First-principles data

compound & symmetry & functional & result \\
\hline
PdTi$_2$Si$_2$ & P4/mbm, #127 & PET-OMAD-S (machine-learned potential) & unit cell volume 144.8 Å³; number of atoms in the cell 10; volume per atom 14.48 Å³ \\
Na2SiO3 & Cmc21 & PBE & unit cell volume (24 atoms) 319.0 Å³ \\
YSc3Pd8Cu4 & Immm & PBEsol & unit cell volume (32 atoms) 488.1 Å³; volume per atom 15.25 Å³ \\
RbIBr6 & R-3m & PBEsol & unit cell volume (hexagonal axes) 878.4 Å³; number of atoms in the cell 24 \\